monoclinic BaNi₃P₂ (C2/m, #12) by SevenNet-0 (machine-learned potential) → unit cell volume (Z = 4) 411.1 Å³
tetragonal Ti₆MoCu (I4/mmm, #139) by r2SCAN+SOC → unit cell volume (Z = 2) 257.0 Å³
orthorhombic SrPd₂In₄ (Pnma, #62) by r²SCAN → unit cell volume (28 atoms) 630.3 Å³, volume per atom 22.51 Å³
orthorhombic RbKH₂I₄ (I222, #23) by LDA → unit cell volume 516.7 Å³, number of formula units Z 2
tetragonal Hf₂ZrTiO₈ (I4̄2m, #121) by PBEsol → unit cell volume 259.4 Å³, number of formula units Z 2, volume per atom 10.81 Å³
orthorhombic Sr₂Pd₃ (Cmce, #64) by r²SCAN → unit cell volume 468.4 Å³, number of formula units Z 4
tetragonal LaIrGeN (P4/nmm, #129) by r²SCAN → unit cell volume 139.8 Å³, number of formula units Z 2
Sr3Ni4Zn4 (Immm) by r²SCAN → unit cell volume (Z = 2) 415.6 Å³, volume per atom 18.89 Å³